Calculated properties

RuSb2O6 (space group P42/mnm) by DFT (r2SCAN) -> unit cell volume (18 atoms) 209.7 Å³, volume per atom 11.65 Å³
ZnPb5S2Te4 (space group Cm) by PET-OMat-S (machine-learned potential) -> conventional cell volume (24 atoms) 819.3 Å³, volume per atom 34.14 Å³
Al3Pd4 (space group R-3) by DFT (r2SCAN) -> unit cell volume (hexagonal axes, Z = 6) 601.0 Å³
C12H13ClN2O (space group Pmn21) by r2SCAN+rVV10 -> unit-cell volume (58 atoms) 573.6 Å³
barite-type lead(II) sulfate by DFT (PBE) -> cell volume (Z = 4) 339.4 Å³
Pd2AgSn (space group P4/mmm) by MACE-MPA-0 (machine-learned potential) -> unit-cell volume 69.91 Å³, number of formula units Z 1
Ca4SrBaP2Sb2 (space group I4mm) by AM05 -> volume of the unit cell 717.6 Å³, number of atoms in the cell 20, volume per atom 35.88 Å³
CsSc(HPO4)2 (space group P21/c) by DFT (r2SCAN) -> conventional cell volume 724.1 Å³, number of formula units Z 4, volume per atom 12.93 Å³